1. La3CuGeSe7 [P63]: vdW-DF2 cell volume (Z = 2) 684.0 Å³
2. ThCr2Si2-type LaPd2As2: r2SCAN cell volume 195.8 Å³, number of formula units Z 2, volume per atom 19.58 Å³
3. Ba2SrSn3O9 [P-3m1]: r2SCAN unit cell volume 208.7 Å³, number of atoms in the cell 15
4. TaMnPtRh [I-4m2]: r2SCAN unit-cell volume (Z = 2) 120.7 Å³
5. Cs2AgCaBr6 [P4/mmm]: r2SCAN+rVV10 volume of the conventional unit cell 336.8 Å³, number of atoms in the cell 10
6. W2Mo [C2/m]: SevenNet-l3i5 (machine-learned potential) cell volume 193.2 Å³, number of atoms in the cell 12
7. HfTi3TaN5 [Imm2]: r2SCAN cell volume V 203.6 Å³, number of formula units Z 2
8. Be3Ge2SiAs6 [Pna2_1]: r2SCAN+rVV10 unit cell volume 926.9 Å³, number of formula units Z 4, volume per atom 19.31 Å³